* hexagonal Nb2AlC(0001)/rock-salt MgO(100) interface: r2SCAN+rVV10 (remark: this method failed a lab check: work of separation) interfacial work of separation 0.928 J/m2
* Sn(100) in contact with Mo-terminated Mo3Si(110): r2SCAN+rVV10 interfacial work of separation 3.36 J/m2, Young–Dupré contact angle 0 degrees, interlayer distance at the interface 1.73 angstrom
* orthorhombic MgGeN2(010)/cubic AlAs(110) interface: r2SCAN+rVV10 interfacial work of separation 1.46 J/m2, shortest interatomic distance across the interface 1.83 angstrom, interface dipole potential -0.815 eV
* P-421c Pd4S(110) on F-43m AlSb(110): r2SCAN+rVV10 (remark: this method failed a lab check: work of separation) interfacial work of separation 3.05 J/m2
* P21/c Ba3As14(010) on I4/mmm CaO2(001): r2SCAN+rVV10 interfacial work of separation 0.90 J/m2, shortest interatomic distance across the interface 1.76 angstrom, interface dipole potential 1.37 eV
* MAX-phase Ti2AlN(0001)/tetragonal Bi2O2Se(103) interface: r2SCAN+rVV10 (remark: this method failed a lab check: work of separation) interfacial work of separation 3.89 J/m2
* tetragonal CuInSe2(110)/rhombohedral NaTmS2(10-14) interface: r2SCAN+rVV10 interfacial work of separation 0.55 J/m2, shortest interatomic distance across the interface 2.31 angstrom, interface dipole potential 1.17 eV
* CoAl(110) in contact with Ta-terminated Ta2AlC(0001): r2SCAN+rVV10 interfacial work of separation 5.04 J/m2, Wad (capped at 2γ_metal) 5.04 J/m2, Young–Dupré contact angle 27.9 degrees, interlayer distance at the interface 2.20 angstrom